Calculated properties

Crystal	Space group	Functional	Remark	Result
CuPtGaO4	Imma	HSE06 + spin-orbit coupling	-	intrinsic Seebeck coefficient at 900 K with DOS scattering -781 uV/K
CaYCuSeS2	Cmcm	r2SCAN + spin-orbit coupling	-	intrinsic Seebeck coefficient at 900 K with DOS scattering -656 uV/K
ZnInAsSe	R3m	r2SCAN + spin-orbit coupling	The undoped crystal's own electrons and holes change the coefficient by 10 μV/K or more up to 10¹⁹ per cm³ at 900 K, and the second set's often at heavier doping and lower temperature too. Those values hang on the gap, and on giving electrons and holes the same relaxation time. r2SCAN usually makes a gap too narrow. HSE06 gives these bands a gap of 0.90 eV	intrinsic Seebeck coefficient at 300 K with DOS scattering -894 uV/K; intrinsic Seebeck coefficient at 600 K with DOS scattering -461 uV/K; intrinsic Seebeck coefficient at 900 K with DOS scattering -306 uV/K
Cu3AuS2	P1	r2SCAN + spin-orbit coupling	The undoped crystal's own electrons and holes change the coefficient by 10 μV/K or more up to 10¹⁸ per cm³ at 600 K and up to 10¹⁹ at 900 K, and the second set's often at heavier doping and lower temperature too. Those values, of which some even have their sign reversed, hang on the gap, and on giving electrons and holes the same relaxation time. r2SCAN usually makes a gap too narrow. HSE06 gives these bands a gap of 1.12 eV	intrinsic Seebeck coefficient at 300 K with DOS scattering -144 uV/K; intrinsic Seebeck coefficient at 600 K with DOS scattering -112 uV/K; intrinsic Seebeck coefficient at 900 K with DOS scattering -128 uV/K
BaLaAgTeS2	Cmcm	r2SCAN + spin-orbit coupling	-	intrinsic Seebeck coefficient at 900 K with DOS scattering -122 uV/K
Ag2CuPTe4	I-4	r2SCAN + spin-orbit coupling	The undoped crystal's own electrons and holes change the coefficient by 10 μV/K or more up to 10¹⁹ per cm³ at 300 K, up to 10²⁰ at 600 K and up to 10²⁰ at 900 K, and the second set's often at heavier doping and lower temperature too. Those values hang on the overlap, and on giving electrons and holes the same relaxation time. r2SCAN can close a real gap. HSE06 gives these bands a gap of 0.37 eV	intrinsic Seebeck coefficient at 300 K with DOS scattering 10 uV/K; intrinsic Seebeck coefficient at 600 K with DOS scattering 16 uV/K; intrinsic Seebeck coefficient at 900 K with DOS scattering 23 uV/K
ReGaSi	P4/nmm	r2SCAN + spin-orbit coupling	The undoped crystal's own electrons and holes change the coefficient by 10 μV/K or more up to 10¹⁸ per cm³ at 300 K, up to 10¹⁹ at 600 K and up to 10²⁰ at 900 K, and the second set's often at heavier doping and lower temperature too. Those values hang on the gap, and on giving electrons and holes the same relaxation time. HSE06 gives these bands a gap of 0.63 eV	intrinsic Seebeck coefficient at 300 K with DOS scattering 375 uV/K; intrinsic Seebeck coefficient at 600 K with DOS scattering 205 uV/K; intrinsic Seebeck coefficient at 900 K with DOS scattering 150 uV/K
θ-TaN	P-6m2	r2SCAN + spin-orbit coupling	The undoped crystal's own electrons and holes change the coefficient by 10 μV/K or more up to 10¹⁹ per cm³ at 300 K, up to 10²⁰ at 600 K and up to 10²⁰ at 900 K, and the second set's often at heavier doping and lower temperature too. Those values hang on the overlap, and on giving electrons and holes the same relaxation time. r2SCAN can close a real gap. HSE06 gives these bands no gap	intrinsic Seebeck coefficient at 300 K with DOS scattering 60 uV/K; intrinsic Seebeck coefficient at 600 K with DOS scattering 52 uV/K; intrinsic Seebeck coefficient at 900 K with DOS scattering 48 uV/K